Calculated properties

S8SnTi2W (space group C2/m, no. 12)
functional: r2SCAN
cell parameter a: 11.78 Å
b lattice parameter: 6.925 Å
c-axis lattice parameter: 7.367 Å

cesium ferrate (space group Pnma, no. 62)
functional: r2SCAN+U
remark: without LO-TO splitting
maximum zone-center phonon frequency (no LO-TO splitting): 879 cm-1

BiCuO2 (space group Immm, no. 71)
functional: r2SCAN shifted to the HSE06 gap
calculated absorption edge offset above Eg: 0.41 eV
energy at which direct absorption first reaches 10 per micrometre: 3.04 eV
linear absorption coefficient (direct transitions, 589 nm): 1.2 per μm
ideal solar conversion efficiency of a 0.5 micron thick PV cell without phonon-assisted absorption: 19.8 %

AuFeNi2 (space group R-3m, no. 166), +1.5% (0001) biaxial strain, out-of-plane dimension fixed
functional: r2SCAN
net spin moment: 1.13 μ_B/atom